Simulation summary

With PET-MAD-S 1.6 (machine-learned potential), we obtain for ScGaF6 (Fm-3m) a polycrystalline longitudinal sound velocity of 7.344 km s⁻¹, a transverse sound velocity v_t of the polycrystalline aggregate of 3.925 km s⁻¹ and a Debye temperature from elastic constants of 531.3 K.

With PET-OMat-S (machine-learned potential), we obtain for B2Al3In3Sb4As4 (C2, no. 5) a polycrystalline longitudinal sound velocity of 4.437 km s⁻¹, a transverse sound velocity v_t of the polycrystalline aggregate of 2.449 km s⁻¹ and a Debye temperature from elastic constants of 274.8 K.

With PBEsol, we obtain for Ca4Ir3RhAg2 (Cm, no. 8) a polycrystalline longitudinal sound velocity of 4.118 km s⁻¹, a transverse sound velocity v_t of the polycrystalline aggregate of 2.067 km s⁻¹ and a Debye temperature from elastic constants of 251.1 K.

With PBEsol, we obtain for K2TiTeO6 (Fm-3m, no. 225) a polycrystalline longitudinal sound velocity of 8.146 km s⁻¹, a transverse sound velocity v_t of the polycrystalline aggregate of 4.915 km s⁻¹ and a Debye temperature from elastic constants of 707.6 K.

With PBEsol, we obtain for BaSrAgBi (F-43m, no. 216) a polycrystalline longitudinal sound velocity of 2.959 km s⁻¹, a transverse sound velocity v_t of the polycrystalline aggregate of 1.689 km s⁻¹ and a Debye temperature from elastic constants of 173.8 K.

With SevenNet-l3i5 (machine-learned potential), we obtain for InAl4SbP4 (Cm, no. 8) a polycrystalline longitudinal sound velocity of 5.790 km s⁻¹, a transverse sound velocity v_t of the polycrystalline aggregate of 3.222 km s⁻¹ and a Debye temperature from elastic constants of 372.5 K.

Calculations on La2AgGa3 (Cm, no. 8) with PBEsol yield a polycrystalline longitudinal sound velocity of 4.120 km s⁻¹, a transverse sound velocity v_t of the polycrystalline aggregate of 2.397 km s⁻¹ and a Debye temperature from elastic constants of 281.1 K.

Calculations on BaZnIn (C2/m) with PBEsol yield a polycrystalline longitudinal sound velocity of 2.864 km s⁻¹, a transverse sound velocity v_t of the polycrystalline aggregate of 1.569 km s⁻¹ and a Debye temperature from elastic constants of 172.2 K.